Calculated properties

1. orthorhombic Ca7Ge6 [Pnma, orthorhombic]: r2SCAN meta-GGA net magnetic moment 0.51 μB/formula unit